First-principles data

ZrCoRhSi2 (#119) by DFT (r2SCAN) → elastic stiffness C11 292 GPa, elastic stiffness C12 114 GPa, elastic stiffness C13 116 GPa, elastic stiffness C33 341 GPa, elastic stiffness C44 106 GPa, elastic stiffness C66 135 GPa
VMo2B4 (#71) by DFT (r2SCAN) → elastic stiffness C44 232 GPa, elastic stiffness C55 236 GPa, elastic stiffness C66 242 GPa
Zr4Co2In5 (#10) by DFT (r2SCAN) → elastic stiffness C44 71.6 GPa, elastic stiffness C55 52.6 GPa, elastic stiffness C66 72.6 GPa, elastic stiffness C15 -11.4 GPa, elastic stiffness C25 3.4 GPa, elastic stiffness C35 8.1 GPa
W3CrB4 (#38) by DFT (r2SCAN) → elastic stiffness C44 232 GPa, elastic stiffness C55 214 GPa, elastic stiffness C66 264 GPa